[DFT (r2SCAN)] magnesium gallium tin oxide (MgGa2SnO6) (R3, No. 146) (remark: signs depend on the cell's orientation): piezoelectric constant e11 = -0.17 C m⁻², piezoelectric constant e14 = 0.08 C m⁻², piezoelectric constant e15 = 0.60 C m⁻², piezoelectric constant e22 = 0.21 C m⁻², piezoelectric constant e31 = 0.56 C m⁻², piezoelectric constant e33 = 0.97 C m⁻²
[r2SCAN+U+rVV10 and HSE06] MoOF3 (Cm, No. 8) (remark: signs depend on the cell's orientation): piezoelectric constant e31 = -1.73 C m⁻², piezoelectric constant e32 = 0.13 C m⁻², piezoelectric constant e33 = -1.84 C m⁻², piezoelectric constant e35 = 2.46 C m⁻²
[r2SCAN+rVV10 and r2SCAN] ordered CdTe0.25Se0.75 (Pmm2, No. 25) (remark: signs depend on the cell's orientation): piezoelectric constant e15 = 0.18 C m⁻², piezoelectric constant e24 = -0.18 C m⁻², piezoelectric constant e31 = 0.17 C m⁻², piezoelectric constant e32 = -0.18 C m⁻², piezoelectric constant e33 = -0.01 C m⁻²
[DFT (r2SCAN)] mullite-type Al5O9B (remark: signs depend on the cell's orientation): piezoelectric constant e15 = 0.02 C m⁻², piezoelectric constant e24 = 0.11 C m⁻², piezoelectric constant e31 = -0.04 C m⁻², piezoelectric constant e32 = 0.10 C m⁻², piezoelectric constant e33 = -0.13 C m⁻²
[DFT (r2SCAN)] ordered Ge0.5Si0.5 (P-6m2, No. 187) (remark: signs depend on the cell's orientation): piezoelectric constant e22 = 0.06 C m⁻²
[DFT (r2SCAN)] ordered Hf0.25Zr0.75O2 (P1, No. 1) (remark: signs depend on the cell's orientation): piezoelectric constant e31 = -0.03 C m⁻², piezoelectric constant e32 = -0.07 C m⁻², piezoelectric constant e33 = -0.04 C m⁻², piezoelectric constant e34 = 0.30 C m⁻², piezoelectric constant e35 = 0.01 C m⁻², piezoelectric constant e36 = 0.02 C m⁻²
[DFT (r2SCAN)] Sr6Sc2Al4O15 (C2) (remark: signs depend on the cell's orientation): piezoelectric constant e34 = 0.10 C m⁻², piezoelectric constant e36 = 0.11 C m⁻²
[r2SCAN+rVV10 and r2SCAN] N2O3 (P2_12_12_1, No. 19) (remark: signs depend on the cell's orientation): piezoelectric constant e14 = 0.13 C m⁻², piezoelectric constant e25 = -0.19 C m⁻², piezoelectric constant e36 = -0.08 C m⁻²
[DFT (r2SCAN)] zinc beryllium sulfide (ZnBeS2) (Pna2_1, No. 33) (remark: signs depend on the cell's orientation): piezoelectric constant e15 = 0.05 C m⁻², piezoelectric constant e24 = 0.03 C m⁻², piezoelectric constant e31 = 0.06 C m⁻², piezoelectric constant e32 = 0.07 C m⁻², piezoelectric constant e33 = 0.01 C m⁻²
[r2SCAN+rVV10 and r2SCAN] BaAg2SiTeSe3 (P1) (remark: signs depend on the cell's orientation): piezoelectric constant e21 = 0.00 C m⁻², piezoelectric constant e22 = 0.27 C m⁻², piezoelectric constant e23 = 0.07 C m⁻², piezoelectric constant e24 = -0.06 C m⁻², piezoelectric constant e25 = 0.00 C m⁻², piezoelectric constant e26 = -0.15 C m⁻²
[DFT (r2SCAN)] γ-PbGe4O9 (remark: signs depend on the cell's orientation): piezoelectric constant e14 = 0.16 C m⁻², piezoelectric constant e16 = -0.90 C m⁻², piezoelectric constant e21 = -0.75 C m⁻², piezoelectric constant e22 = -1.11 C m⁻², piezoelectric constant e23 = -0.65 C m⁻², piezoelectric constant e25 = -0.36 C m⁻²
[DFT (r2SCAN)] MgZrNi2Sb2 (I-42d) (remark: signs depend on the cell's orientation): piezoelectric constant e14 = 0.13 C m⁻², piezoelectric constant e36 = 0.14 C m⁻²
[DFT (r2SCAN)] γ-CaP2O6 (Cc) (remark: signs depend on the cell's orientation): piezoelectric constant e31 = -0.11 C m⁻², piezoelectric constant e32 = 0.18 C m⁻², piezoelectric constant e33 = 0.03 C m⁻², piezoelectric constant e35 = 0.07 C m⁻²
[DFT (r2SCAN)] strontium calcium hafnium oxide (SrCa3Hf4O12) (Pm, No. 6) (remark: signs depend on the cell's orientation): piezoelectric constant e11 = -0.21 C m⁻², piezoelectric constant e12 = 0.10 C m⁻², piezoelectric constant e13 = 0.06 C m⁻², piezoelectric constant e15 = 0.16 C m⁻², piezoelectric constant e24 = 0.08 C m⁻², piezoelectric constant e26 = -0.17 C m⁻²
[DFT (r2SCAN)] calcium gallium oxide (CaGa4O7) (Pmn2_1, No. 31) (remark: signs depend on the cell's orientation): piezoelectric constant e15 = -1.04 C m⁻², piezoelectric constant e24 = -0.90 C m⁻², piezoelectric constant e31 = -1.15 C m⁻², piezoelectric constant e32 = -1.36 C m⁻², piezoelectric constant e33 = 0.83 C m⁻²
[r2SCAN+rVV10 and r2SCAN] BiCa2Ba2SbSe (I4mm, No. 107) (remark: signs depend on the cell's orientation): piezoelectric constant e15 = -0.04 C m⁻², piezoelectric constant e31 = 0.02 C m⁻², piezoelectric constant e33 = -0.09 C m⁻²
[DFT (r2SCAN)] CaCu2SiSe4 (I-42m) (remark: signs depend on the cell's orientation): piezoelectric constant e14 = -0.24 C m⁻², piezoelectric constant e36 = -0.88 C m⁻²
[DFT (r2SCAN)] Cu2C5NH4SCl (Pc, No. 7) (remark: signs depend on the cell's orientation): piezoelectric constant e11 = 0.32 C m⁻², piezoelectric constant e12 = -0.17 C m⁻², piezoelectric constant e13 = 0.09 C m⁻², piezoelectric constant e15 = 0.02 C m⁻², piezoelectric constant e24 = 0.01 C m⁻², piezoelectric constant e26 = -0.01 C m⁻²
[r2SCAN+rVV10 and r2SCAN] strontium arsenide (SrAs) (P-62m, No. 189) (remark: signs depend on the cell's orientation): piezoelectric constant e11 = -0.06 C m⁻²
[r2SCAN and HSE06] barium silver palladium fluoride (BaAgPdF6) (P1, No. 1) (remark: signs depend on the cell's orientation): piezoelectric constant e31 = -0.12 C m⁻², piezoelectric constant e32 = 0.19 C m⁻², piezoelectric constant e33 = -0.21 C m⁻², piezoelectric constant e34 = 0.14 C m⁻², piezoelectric constant e35 = 0.03 C m⁻², piezoelectric constant e36 = -0.01 C m⁻²
[DFT (r2SCAN)] magnesium zinc cobalt sulfide (MgZnCo4S8) (F-43m, No. 216) (remark: signs depend on the cell's orientation): piezoelectric constant e14 = -0.17 C m⁻²
[DFT (r2SCAN)] thiogallate-type Al2CdS4 (remark: signs depend on the cell's orientation): piezoelectric constant e14 = 0.25 C m⁻², piezoelectric constant e15 = -0.11 C m⁻², piezoelectric constant e31 = -0.07 C m⁻², piezoelectric constant e36 = 0.26 C m⁻²
[DFT (r2SCAN)] sodium palladium selenide (Na2PdSe2) (Cmc2_1, No. 36) (remark: signs depend on the cell's orientation): piezoelectric constant e15 = -0.11 C m⁻², piezoelectric constant e24 = -0.07 C m⁻², piezoelectric constant e31 = 0.02 C m⁻², piezoelectric constant e32 = 0.08 C m⁻², piezoelectric constant e33 = -0.02 C m⁻²
[r2SCAN and HSE06] AgO2F (C222_1, No. 20) (remark: signs depend on the cell's orientation): piezoelectric constant e14 = -0.53 C m⁻², piezoelectric constant e25 = -0.04 C m⁻², piezoelectric constant e36 = -0.50 C m⁻²